DFT (r2SCAN) run on LiOCN (space group R3m) finished: net moment per formula unit = 0.00 μB
DFT (r2SCAN) run on YNi₄B₄ (space group P4₂/nmc) finished: net moment per formula unit = 0.00 μB
optB88-vdW run on Ba₂Fe₂OS₂F₂ (space group I4/mmm) (remark: other calculations of this phase find no net moment) finished: net moment per formula unit = 7.85 μB
DFT (r2SCAN) run on barium dititanate (space group Cmcm) finished: net moment per formula unit = 0.00 μB
hybrid DFT (HSE06) run on La2SiO5 (space group P21/c) finished: net moment per formula unit = 0.00 μB
DFT (PBE) run on Mg2RuH4 (space group Cmcm) finished: net moment per formula unit = 0.00 μB
r2SCAN+rVV10 run on AgGa₅Se₈ (space group P4̄) finished: net moment per formula unit = 0.00 μB
r2SCAN+U run on BaMo(PO4)2 (space group P-1) finished: net moment per formula unit = 0.00 μB
PBE+U run on MnVF₅ (space group C2/c) (remark: other calculations of this phase find no net moment) finished: net moment per formula unit = 7.0 μB
HSE06+D3 run on KAuTe (space group P6₃/mmc) finished: net moment per formula unit = 0.00 μB
DFT (LDA) run on iron monoboride (space group Pnma) finished: net moment per formula unit = 1.06 μB
r2SCAN+rVV10 run on AgRhTe₄ (space group P2/m) finished: net moment per formula unit = 0.00 μB
HSEsol run on ytterbium hexaboride (space group Pm3̄m) finished: net moment per formula unit = 0.00 μB
DFT (r2SCAN) run on Sc₄C₂As (space group R3̄m) (remark: the magnetic order is undecided) finished: net moment per formula unit = 0.53 μB
hybrid DFT (HSE06) run on Mn₂FePtNi₂ (space group P4mm) (remark: doubtful: the run may have ended in a false, metastable or unconverged electronic or spin state; another spin order may be lower) finished: net moment per formula unit = 13.82 μB
optB88-vdW run on MnRh (space group Pm-3m) (remark: other calculations of this phase find no net moment) finished: net moment per formula unit = 4.06 μB
DFT (PBEsol) run on CrB-type NdGa (remark: 4f moments left out) finished: net moment per formula unit = 0.00 μB
r2SCAN+rVV10 run on zinc blende indium bismuthide finished: net moment per formula unit = 0.00 μB
r2SCAN+U run on Fe₂Cr₃O₁₂ (space group R3̄) finished: net moment per formula unit = 0.00 μB
LDA+SOC run on V₂Mo₂SeTe₇ (space group P3m1) (remark: another spin order may be lower) finished: net moment per formula unit = 1.59 μB
WC run on Fe5Si (space group P-3m1) finished: net moment per formula unit = 9.50 μB
DFT (r2SCAN) run on LuZrRu₂ (space group Fm3̄m) finished: net moment per formula unit = 0.00 μB
DFT (r2SCAN) run on RuPt (space group P4/nmm) finished: net moment per formula unit = 0.00 μB
r2SCAN+U+rVV10 run on spinel CdFe2O4 (space group Fd-3m) finished: net moment per formula unit = 0.00 μB
PBE0 run on rubidium hexafluorohafnate (space group I4/m) finished: net moment per formula unit = 0.00 μB
r2SCANh run on Ga₁₉Sn₅SbO₄₀ (space group Cm) finished: net moment per formula unit = 0.00 μB
r2SCAN+U run on titanium(III) oxyfluoride (space group P2₁/c) finished: net moment per formula unit = 0.00 μB
DFT (r2SCAN) run on Pd₃Zn (space group I4/mmm) finished: net moment per formula unit = 0.27 μB
PBE0 run on manganese sulfide (space group R3̄m) finished: net moment per formula unit = 0.00 μB
DFT (r2SCAN) run on CuMnHfS₄ (space group Imma) finished: net moment per formula unit = 0.00 μB
mBEEF run on Ni5In (space group C2/m) (remark: another spin order may be lower) finished: net moment per formula unit = 2.83 μB
HSEsol run on 2H-copper scandium oxide (space group P6₃/mmc) finished: net moment per formula unit = 0.00 μB